First-principles data

ScTeSe₂ [Cmcm, no. 63] / r2SCAN+D4 / cell volume (Z = 4) 372.5 Å³
CaSr₃SO₃ [Amm2, no. 38] / MACE-MPA-0+D3(BJ) (machine-learned potential) / cell volume V 295.5 Å³ / number of formula units Z 2 / volume per atom 18.47 Å³
PbTh(AsO4)2 [C2/m] / r2SCAN / unit-cell volume (24 atoms) 394.1 Å³
Ba2SrSn3O9 [P4/mmm] / SevenNet-l3i5+D3(BJ) (machine-learned potential) / unit cell volume (Z = 1) 212.4 Å³